Simulation summary

r²SCAN with HSE06 band edges run on BaZnPF (space group P4/nmm), O on F's site, in the growth that favours it most finished: energy of formation for net charge 0 with the electron chemical potential at the VBM = 1.85 eV, energy of formation for net charge -1 with the electron chemical potential at the VBM = 1.90 eV
DFT-r2SCAN run on monoclinic In4Mg7Sr3 (space group C2/m, No. 12) finished: elastic stiffness C44 = 33.3 GPa, elastic stiffness C55 = 12.9 GPa, elastic stiffness C66 = 26.9 GPa, elastic stiffness C15 = -3.1 GPa, elastic stiffness C25 = -3.6 GPa, elastic stiffness C35 = 6.9 GPa